Calculated properties

formula  space group  system  functional  remark  result
Cu₂BaTe₂  P3̄m1, #164  -  PBEsol  -  lowest optical phonon at the zone centre (negative if imaginary) 34.05 cm⁻¹
GdGa3O6  R3  -  HSE06  -  lowest optical phonon at the zone centre (negative if imaginary) 127.8 cm⁻¹
Mg2InO4  I4/mmm  -  PBEsol  -  volume 13.0 Å³ per atom
BaBiInBr6  P-31c  -  r²SCAN+rVV10  -  electrons per atom (filled shells, Ba 5p) 6.0; band centre from the valence band top (filled shells, Ba 5p) -12.54 eV; electrons per atom (filled shells, Bi 6s) 2.0; band centre from the valence band top (filled shells, Bi 6s) -10.35 eV; electrons per atom (filled shells, Bi 6p) 2.0; electrons per atom (filled shells, In 5s) 1.9
YBiB₂O₆  R3̄, #148  n-type conduction  HSE06 + SOC  -  Seebeck coefficient at 300 K (doping 1e+18 per cm³) -659 μV/K; Seebeck coefficient at 300 K (doping 1e+19 per cm³) -461 μV/K; Seebeck coefficient at 300 K (doping 1e+20 per cm³) -267 μV/K; Seebeck coefficient at 300 K (doping 1e+21 per cm³) -103 μV/K
amorphous hafnium aluminum oxynitride (Al/(Hf+Al) = 0.26, N/(N+O) = 0.34)  -  -  r²SCAN+rVV10  a learned potential made the glass  mean Born charge (Al) 2.90 e; mean Born charge (Hf) 4.81 e; mean Born charge (N) -3.05 e; mean Born charge (O) -2.53 e
Ba3Ga4  Immm  -  r2SCAN  -  mean Bader basin volume (Ba) 32.8 Å³; mean Bader basin volume (Ga) 32.7 Å³
Rh₂LaGe₂  I4/mmm, #139  -  r2SCAN  -  permittivity at 633 nm (ε1) 1.8; permittivity at 633 nm (ε2) 16
Zn2Ti3O8  P4332  at 300 K  r2SCAN  -  cubic forces at classical thermal displacements percent of harmonic 15; four phonon percent of heat carrying phonons scattering 6; tunnelling percent of conductivity 7
WSe2  P63mc  -  HSE06 + SOC  -  undoped conductivity over relaxation time (a, 900 K) 0.0019 ×10¹⁸ per Ω m s
a-Ge₀.₀₆As₀.₂₁Sb₀.₁₃S₀.₆  -  -  HSE06  a learned potential made the glass  calculated gap without tail states 2.643 eV
Sn₄Rh₂Pr  Pnma, #62  119Sn Mössbauer spectrum  r2SCAN  -  mean isomer shift against CaSnO3 or SnO2 1.88 mm/s
arsenopyrite-type FeAsTe  -  -  HSE06  -  shortest distance from Te to its first shell of neighbours 2.561 Å; longest distance from Te to its first shell of neighbours 2.658 Å
melilite-type CdSr₂Ge₂OS₆  -  -  RPBE  -  volume 26.1 Å³ per atom
Ag3AlS4  I-42m  on the lattice of Cu3AlS4  HSE06  doubtful: the average over energy may be far from the value at the Fermi level itself, and can even change the other way  density of states within about 0.2 eV of the Fermi level 0.491 states/eV per atom
Hf₃Se₄Te₂  C2/m, #12  -  optPBE-vdW  doubtful: so small a gap may close between the k-points  calculated band gap 0.02 eV